Calculated properties

trigonal Ga2Tl2S3Te [P3m1] by MACE-MPA-0+D3(BJ) (machine-learned potential) → volume of the unit cell (8 atoms) 217.9 Å³
tetragonal CdAg2GeTe4 [I-42m] by PET-OMAD-S (machine-learned potential) → volume of the conventional unit cell (16 atoms) 502.3 Å³
hexagonal Hf2Ba2P3F3 [P-6m2] by PET-MAD-S 1.6 (machine-learned potential) → unit cell volume (Z = 1) 233.0 Å³
tetragonal CuCsBr2I [I4/mmm] by B1WC → volume of the unit cell (Z = 4) 647.3 Å³
tetragonal PaYBr8 [I-4] by r2SCAN+rVV10 → conventional cell volume (20 atoms) 582.2 Å³, volume per atom 29.11 Å³
tetragonal AlIr2ZrCa [I-4m2] by SOGGA11 → cell volume V (Z = 2) 206.7 Å³
ZnGeO3 ilmenite by DFT (PBE) → cell volume V (hexagonal axes) 309.4 Å³, number of atoms in the cell 30
hexagonal AgSrP [P-6m2] by MS-PBEl → unit cell volume 72.21 Å³, number of atoms in the cell 3
cubic Cr2ZnO4 [Fd-3m] by DFT (PBEsol) → unit cell volume (56 atoms) 564.5 Å³, volume per atom 10.08 Å³
hexagonal Bi2MnEr3Ho3 [P-62m] by r2SCAN meta-GGA → cell volume 251.9 Å³, number of formula units Z 1, volume per atom 27.99 Å³
orthorhombic NbVTl6O8 [Amm2] by DFT (PBE) → conventional cell volume (Z = 2) 699.0 Å³
cubic perovskite MgCsF3 by LAK → unit-cell volume 73.91 Å³, number of atoms in the cell 5
trigonal TaHfTiSe6 [P3m1] by r2SCAN+rVV10 → unit cell volume (9 atoms) 207.8 Å³, volume per atom 23.09 Å³
tetragonal BiOCl by PBE+D3(BJ) → unit cell volume (Z = 2) 111.9 Å³
monoclinic C12H16CdN2S8 [C2/m] by r2SCAN+D3(BJ) → unit cell volume (78 atoms) 1058 Å³
cubic Pt7Co [Fm-3m] by DFT (PBEsol) → cell volume 466.6 Å³, number of atoms in the cell 32